Computed values

Within DFT-r2SCAN, trigonal Sc$_2$ZrTiIn$_2$ [P$\bar{3}$m1, trigonal] (remark: doubtful: the reference from which the result counts may be unsound) is found to have an energy of mixing from ScZrIn and ScTiIn in the P63/mmc structure of -17.48 meV/atom.